Crystal & Symmetry & System & Theory & Mean surface energy [J/m²] & Mean tensile surface stress averaged over directions [N/m] \\
\hline
AlNY$_{3}$ & Pm-3m & (111) slab, top layer N, then Y$_{3}$Al and, on the other side, top layer Y$_{3}$Al, then N & r2SCAN & 1.59 & 0.2 \\
La$_{3}$Mg$_{3}$Y$_{2}$ & Immm & (013) slab, top layer Y, then Mg and, on the other side, top layer La, then La and La & r2SCAN & 0.92 & 0.9 \\
Eu$_{8}$In$_{3}$ & P-1 & (001) slab, top layer a half layer of Eu, then Eu and, on the other side, top layer a half layer of Eu, then 3 Eu & r2SCAN & 0.61 & 0.5 \\
Co2Ta9S6 & P-62m & (10-10) surface, ending in Ta over Ta and S and, on the other side, ending in TaS2 over Ta & r2SCAN & 1.18 & -0.4 \\
Cr$_{3}$Rh & Pm-3n & (111) slab, top layer Rh, then 3 Cr and, on the other side, top layer 3 Cr, then Rh & r2SCAN & 2.17 & 0.4 \\
IrPtSi$_{4}$Y$_{2}$ & Amm2 & (001) slab, top layer Pt, then 2 Si and, on the other side, top layer Y, then Si & r2SCAN & 1.86 & 2.0 \\
MgS$_{4}$Ta$_{2}$ & Imm2 & (031) slab, top layer S, then TaS and, on the other side, top layer S, then Ta & r2SCAN & 1.00 & 1.3 \\
AgCu$_{4}$Zr & F-43m & (111) slab, top layer Ag, then Cu and, on the other side, top layer 3 Cu, then Zr & r2SCAN & 1.76 & 1.3 \\
La$_{6}$S$_{14}$Ti$_{3}$ & P3 & (01-11) slab, top layer LaS, then LaS and S and, on the other side, top layer La, then 2 S & r2SCAN & 0.59 & 0.3 \\
InSc$_{2}$Zn$_{5}$ & Amm2 & (011) slab, top layer Zn, then Zn and Zn and, on the other side, top layer Zn, then In & r2SCAN & 0.99 & 1.4 \\
Sc4Ru3Al & R-3m & (0001) surface, ending in Al over Sc and, on the other side, ending in Sc over Ru & r2SCAN & 1.81 & 1.3 \\
CaCu5-type Cu$_{5}$Y & - & (10-11) slab, top layer a half layer of Cu, then Cu and Cu and, on the other side, top layer a half layer of Cu, then YCu$_{2}$ & r2SCAN & 1.62 & 1.0 \\